First-principles data

trigonal hafnium ditelluride (0001) on top of cubic sodium hydride (100)
functional: r2SCAN+rVV10 with HSE06 band edges
remark: this method failed a lab check: a barrier's change between two metals on one substrate
n-type barrier height: 4.32 eV
p-type barrier height: 0.58 eV

P6/mmm TaB2(10-11) on Fm-3m RbCl(100)
functional: r2SCAN+rVV10 with HSE06 band edges
remark: this method failed a lab check: a barrier's change between two metals on one substrate
n-type barrier height: 2.40 eV
p-type barrier height: 3.90 eV

cubic silver (111) on top of rhombohedral sodium lutetium sulfide (0001)
functional: r2SCAN+rVV10 with HSE06 band edges
remark: this method failed a lab check: a barrier's change between two metals on one substrate
n-type barrier height: 2.65 eV
p-type barrier height: 0.598 eV

P_Si at the A-type NiSi2/Si(111) interface, 1.95×10¹⁴/cm²
functional: r2SCAN
remark: the Fermi level reaches a band edge; a lone dopant may differ; an idealized interface; this method failed its lab check
Schottky barrier height for electrons, φBn: 0.03 eV
Schottky barrier height for holes: 0.75 eV

nickel (001) on top of magnesium aluminate (001) (spinel type)
functional: r2SCAN+rVV10 with HSE06 band edges
n-type barrier height: 3.31 eV

nickel monoaluminide (110) on top of strontium fluoride (111) (fluorite type)
functional: r2SCAN+rVV10 with HSE06 band edges
n-type barrier height: 3.08 eV

cubic ErMg (100) on top of orthorhombic Cu2HgSiS4 (010)
functional: r2SCAN+rVV10 with HSE06 band edges
remark: this method failed a lab check: a barrier's change between two metals on one substrate; 4f levels left out
n-type barrier height: 0.549 eV
p-type barrier height: 1.09 eV

Be on Si(111)
functional: r2SCAN with HSE06 band edges
n-type barrier height: 0.761 eV
p-type barrier height: 0.358 eV
measured: Be on Si: Schottky barrier for electrons = 0.75 eV (lightly doped n-type, diode saturation current), Schottky barrier for holes = 0.56 eV (p-type)

divanadium hydride/SiGe (100) contact
functional: r2SCAN with HSE06 band edges
remark: this method failed its lab check
n-type barrier height: 0.61 eV
p-type barrier height: 0.42 eV

1L WSi2N4/aluminum (110)
functional: r2SCAN+rVV10 with HSE06 band edges
remark: this method failed a lab check: a barrier's change between two contacts, against spectra
n-type barrier height: 0.833 eV
p-type barrier height: 1.861 eV

tungsten (111) (Im-3m) on top of tetragonal Ba4Sb2O (001)
functional: r2SCAN+rVV10 with HSE06 band edges
remark: this method failed a lab check: a barrier's change between two metals on one substrate
n-type barrier height: -0.02 eV
p-type barrier height: 0.98 eV

thallium (0001) on top of yttrium orthovanadate (110) (zircon type)
functional: r2SCAN+rVV10 with HSE06 band edges
n-type barrier height: 0.31 eV

a-Y0.6Ge0.4O1.7/4H-SiC interface
functional: r2SCAN with hybrid band edges
remark: a learned potential made the glass; this method failed a lab check: barrier for electrons
conduction band step from 4H-SiC to Y0.6Ge0.4O1.7: 0.423 eV

TiAl on N-terminated diamond(110)
functional: r2SCAN with HSE06 band edges
remark: this method failed its lab check
n-type barrier height: 2.82 eV
p-type barrier height: 2.48 eV

tin/germanium (110) contact
functional: r2SCAN with HSE06 band edges
n-type barrier height: 0.64 eV
p-type barrier height: 0.01 eV

tantalum (110) on top of aluminum fluoride (10−10) (rhombohedral trifluoride type)
functional: r2SCAN+rVV10 with HSE06 band edges
n-type barrier height: 3.32 eV